HfCuGa(10-12) slab [P6$_3$/mmc, #194], CuGa-terminated, with 2 Hf beneath by r2SCAN → vertical relaxation of surface copper (negative towards the centre of the slab) -0.37 angstrom, vertical relaxation of surface gallium (negative towards the centre of the slab) -0.14 angstrom
olivine-type Mg$_2$GeS$_4$(201) slab, terminated by S (out of 3 S), with half a plane of Mg, MgS, 2 S (out of 3 S) and Ge beneath by r2SCAN → vertical relaxation of surface sulfur (negative towards the centre of the slab) 0.09 angstrom
TaCrP(210) slab [Pnma, #62], P-terminated, with Ta beneath by r2SCAN → vertical relaxation of surface phosphorus (negative towards the centre of the slab) 0.01 angstrom
Na$_6$(PO$_4$)$_2$·H$_2$O(001) slab [C2/c, #15], O-terminated, with Na beneath by r2SCAN → vertical relaxation of surface oxygen (negative towards the centre of the slab) -0.08 angstrom
Hg3ZrS2Cl6 [P21/c], (001) surface, ending in Hg over SCl by r2SCAN+rVV10 → vertical relaxation of surface mercury (negative towards the centre of the slab) -0.77 angstrom